Computed values

1. K2CdSn [Cmcm], temperature: 600, bands: hse06, carriers: electrons, doping: 19: AMSET without the carriers' screening of phonons (r2SCAN's bands fitted to HSE06's, with spin-orbit coupling) Fröhlich scattering fraction for electrons in the impurity-free crystal at 600 K 90 %, Fröhlich scattering rate for electrons in the pristine material at 600 K 131.9 per ps, σ (AMSET, ne = 10¹⁹ cm⁻³, T = 600 K) 37 S/cm, n-type Seebeck coefficient S (10¹⁹ cm⁻³, 600 K, AMSET) -310 μV/K